Simulation summary

Q: What does PET-OMAD-S (machine-learned potential) give for LuHfGe4 [Pm]?
A: The unit-cell volume is 110.2 Å³ and the number of atoms in the cell is 6.

Task: estimate the r²SCAN result for NbCa₂O₄ [#55].
Answer: conventional cell volume (14 atoms) 179.9 Å³

Task: estimate the RPBE result for hexagonal YAlO3 [P63/mmc].
Answer: volume of the conventional unit cell 122.9 Å³ and number of formula units Z 2

Task: estimate the optPBE-vdW result for CuAgAuPd [#119].
Answer: unit cell volume 128.0 Å³ and number of formula units Z 2

Q: What does GGA-PBEsol give for Ca₂NH [#227]?
A: The conventional cell volume (64 atoms) is 993.3 Å³.

Task: estimate the revPBE+D3 result for MgZn2-type Fe₂Sc.
Answer: unit cell volume (Z = 4) 160.9 Å³ and volume per atom 13.41 Å³

Task: estimate the SevenNet-l3i5 (machine-learned potential) result for Cd₂SeTe [#156].
Answer: cell volume 132.8 Å³ and number of formula units Z 1

Q: What does AM05 give for MoWSi₂ [#99]?
A: The volume of the unit cell is 55.05 Å³ and the number of formula units Z is 1.